Computed values

GGA-PBEsol predicts that LuWN3 (#161) has a me* of 0.51 m0.
r²SCAN gives CsTl(010) surface (#70) (outermost layer CsTl, subsurface Cs4Tl4, from the bulk band edges) a surface electron affinity χ of 1.6 eV.
MACE-MPA-0 (machine-learned potential) gives ordered CaSe0.25Te0.75 (#65) an incompressibility of 38 GPa.
r²SCAN gives Li2Ta7C6N2 (#12) an equilibrium crystal shape (ECS) elongation of 1.11, a particle flatness (Wulff model) of 2.62, an area fraction of the dominant facet family in the Wulff shape of 55 %, an average surface energy of the equilibrium crystal shape of 1.00 J/m², a formation energy at a particle size of 5 nm of -0.604 eV/atom and a sphericity of the equilibrium crystal shape of 0.71.
HISS predicts that In3Ga4PAs6 (#8) has a me* of 0.07 m0.
r²SCAN predicts that RbMgBO3 (#198) has a C11 of 93.0 GPa, a C12 of 46.6 GPa and a C44 of 30.4 GPa.
r²SCAN+rVV10 gives NiAl(110) on Sn-ended Zr2SnC(0001) (211 MAX structure) a work of separation W_sep of 2.28 J/m², a work of adhesion (capped at twice the metal surface energy) of 2.28 J/m², a wetting angle θ of 82 degrees and an interfacial spacing d of 2.40 Å.
r²SCAN predicts that CaZr5C3 (#164) has a crystal density of 5.38 g/cm³, an energy above the convex hull of competing phases of 72 meV per atom, a cohesive energy (E_coh) of 6.60 eV/atom and a N(EF) of 0.34 per eV per atom.
rVV10 predicts that kamiokite (Fe2Mo3O8) has a formation energy from the elements of -1.8 eV/atom.
r²SCAN+SOC predicts that holes in the valence band of tritin tetraoxide (Sn3O4) (#14) has a thermopower S with 1e+18 carriers/cm³ at 600 K of 740 μV K⁻¹, a thermopower S with 1e+19 carriers/cm³ at 600 K of 542 μV K⁻¹, a thermopower S with 1e+20 carriers/cm³ at 600 K of 343 μV K⁻¹ and a thermopower S with 1e+21 carriers/cm³ at 600 K of 148 μV K⁻¹.
HSE06 predicts that BaWF6 (#12) has a calculated minimum direct band gap of 2.18 eV.
rVV10 predicts that In5GaSe6 (#8) has an incompressibility of 27 GPa.
r²SCAN gives La2Pt3Zn (Fmmm) a La 5d partial density of states at the Fermi level per eV per La atom of 0.77, a La 4f partial density of states at the Fermi level per eV per La atom of 0.082, a Pt 5d partial density of states at the Fermi level per eV per Pt atom of 0.22 and a Zn 3d partial density of states at the Fermi level per eV per Zn atom of 0.009.
GGA-PBEsol predicts that Nb7As4 (#12) has a λep of 0.58, a proportion of the total e-ph coupling strength λ carried by the three lowest-lying branches of 11 %, a superconducting transition temperature of 2.6 K, a superconducting critical temperature Tc (anisotropic calculation) of 2.7 K, a McMillan Tc of 2.8 K and an Allen-Dynes superconducting critical temperature of 2.9 K.
Meep, on r²SCAN predicts that Nd6IrO12 (R-3) (gap: own, wavelength: 365, period: 100, width: 30, height: 150) has an extinction ratio of the wire-grid polariser at a wavelength of 365 nm of 1.0 dB and a WGP transmittance at 365 nm of 92 %.
r²SCAN gives Ta6O13 (#12) an optical dielectric constant (real part, 633 nm) of 0.78 and an Im(ε) at 633 nm of 1.9.
r²SCAN+rVV10 gives Li2Tl2PaSe4 (#12) a hole effective mass at 26° from the c* axis of 44 m0.
HSE06 gives C3H8CaNO7P (#4) a calculated band gap of 6.7 eV.
r²SCAN predicts that Ti2VIr2CuAl2 (#115) has a DOS at the Fermi level (SOC included) of 0.23 per eV per atom and a cohesive energy per atom with spin-orbit coupling (SOC) of 5.54 eV/atom.
r²SCAN predicts that Zn3Ti2O7 (Cmc21) has a C11 of 305 GPa, a C12 of 118 GPa, a C13 of 141 GPa, a C22 of 271 GPa, a C23 of 91.5 GPa and a C33 of 280 GPa.
r²SCAN gives Mn2CrAl (#123) a N(EF) of 0.72 per eV per atom.
r²SCAN+rVV10 predicts that a Fm-3m Al(110)/F-43m ZnS(110) stack (remark: this method failed a lab check: work of separation) has a work of separation W_sep of 0.652 J/m².
r²SCAN gives NaPd3Sn2 (#183) a formation energy from the elements of -0.5 eV/atom.
r²SCAN gives Sm3FeAlS7 (#173) a Sm 5d orbital occupancy per atom of 1.8, a Fe 3d orbital occupancy per atom of 6.4, an occupied Fe 3d band center relative to the valence band maximum of -3.24 eV, an Al 3p orbital occupancy per atom of 1.6, a S 3p orbital occupancy per atom of 4.8 and an occupied S 3p band center relative to the valence band maximum of -3.23 eV.
r²SCAN predicts that Y7Sn3C2 (#139) has a mean atomic volume of 25 Å^3/atom.
r²SCAN+U gives Cu3GeF8 (#21) a bulk resistivity times mean free path along the axis where the product is largest of 555 ×10⁻¹⁶ Ω m² and a charge-current spin polarization Pj of -100 %.
r²SCAN+rVV10 predicts that a (010)-oriented surface of tin hexaselenohypodiphosphate (Sn2P2Se6) (#14) (outermost layer Se, subsurface half a layer of Se and Sn) has an E_surf of 0.3 J/m².
r²SCAN+rVV10 predicts that amorphous Si43H36N21 at 2.066 g/cm³ (remark: a learned potential made the glass) has a site-averaged H Born charge of -0.46 e, a site-averaged N Born charge of -2.64 e and a site-averaged Si Born charge of 1.68 e.
r²SCAN+rVV10 predicts that Y3Bi2As (#139) has a mean atomic volume of 29 Å^3/atom.
r²SCAN predicts that diffusion of As-site Te via As vacancies in ordered zinc-blende In0.5Ga0.5As (#115) (+2 charge state) (remark: The guest and the vacancy have formal charges of one sign, so they may repel, and be kept together only by the definition; In r2SCAN, at the highest saddle, a mostly filled level lies 0.22 eV above the host's conduction edge, so with that method's gap the defect may not hold this charge there) has a migration barrier in the (0 0 1) plane of 2.53 eV and an upper-bound migration barrier for 3D percolation of 2.72 eV.
HSE06 predicts that the Y–Al complex (Y_{Hf}–Al_{Hf}) in ordered Hf0.5Zr0.5O2 (#7) (atomically ordered alloy) has a magnetic moment (q = -2) of 0 μB.
HSE06 predicts that CaCoTeO6 (Cc) has a max abs(m) in Co atomic spheres of 0.93 μB.